ordered Ba0.5Ca0.5Te (P4/mmm, tetragonal) by LDA → unit cell volume (4 atoms) 144.1 Å³, volume per atom 36.02 Å³
ordered Hf0.2Ti0.8N (R-3m, rhombohedral) by r2SCAN → unit cell volume (hexagonal axes, 30 atoms) 297.9 Å³
UCuBaS4 (P21/m, monoclinic) by r2SCAN → volume of the conventional unit cell (14 atoms) 320.0 Å³, volume per atom 22.86 Å³
Si2CN4 (Aea2, orthorhombic) by PBEsol → volume of the conventional unit cell (28 atoms) 373.9 Å³
Ag2AuPt (R3m, rhombohedral) by r2SCAN → unit cell volume (hexagonal axes, 12 atoms) 200.1 Å³
Zn4SeS3 (P-43m) by revPBE → unit cell volume 171.8 Å³, number of formula units Z 1
zinc-blende ZnS (F-43m) by rev-vdW-DF2 → volume of the unit cell (Z = 4) 158.5 Å³, volume per atom 19.81 Å³
SnRuTiMg (F-43m, cubic) by r2SCAN → conventional cell volume (16 atoms) 263.5 Å³